θ-aluminum oxide by DFT-PBEsol -> unit-cell volume 189.2 Å³, number of atoms in the cell 20
KMn$_{2}$S$_{2}$ in I4/mmm by r²SCAN+rVV10 -> cell volume (Z = 2) 201.8 Å³
Ga$_{2}$OSe$_{2}$ in Cm by r²SCAN+rVV10 -> conventional cell volume (Z = 2) 220.0 Å³
NiZnSn in F$\bar{4}$3m by r²SCAN+rVV10 -> unit cell volume (12 atoms) 200.8 Å³, volume per atom 16.73 Å³